Simulation summary

Ba$_{4}$Nb$_{2}$O$_{9}$ (space group P$\bar{3}$m1, trigonal)
functional: r2SCAN
unit cell volume: 254.2 Å³
number of formula units Z: 1

fluorite-type CuAl$_{2}$
functional: LDA
unit cell volume: 182.0 Å³
number of atoms in the cell: 12
volume per atom: 15.16 Å³

Ba$_{3}$Si$_{2}$GeO$_{9}$ (space group R$\bar{3}$m, rhombohedral)
functional: r2SCAN
cell volume V (hexagonal axes): 548.4 Å³
number of atoms in the cell: 45

Tl (space group P63/mmc)
functional: PBEsol
unit cell volume: 56.99 Å³
number of atoms in the cell: 2

CaMg3Mn2N4 (space group P3m1)
functional: r2SCAN
unit-cell volume: 120.6 Å³
number of atoms in the cell: 10

PtSnO (space group P3m1, trigonal)
functional: rVV10
unit cell volume: 51.02 Å³
number of atoms in the cell: 3

CrSnGe (space group I4mm, tetragonal)
functional: SCAN
volume of the unit cell (Z = 2): 95.90 Å³

NiBSb2 (space group I4/mmm)
functional: r2SCAN+rVV10
conventional cell volume (Z = 4): 296.5 Å³